Computed values

crystal & space group & case & method & volumetric heat capacity at constant volume [MJ/(m³ K)] \\
\hline
double perovskite NbAlSr2O6 & - & at 600 K & DFT-r2SCAN & 3.26 \\
monoclinic BaSi2O5 & C2/c & at 300 K & DFT-r2SCAN & 1.80 \\
rhombohedral BSeF & R3m & at 600 K & r²SCAN+rVV10 & 2.35 \\
orthorhombic CaH4C4O6 & C2221 & at 300 K & DFT-r2SCAN & 2.12 \\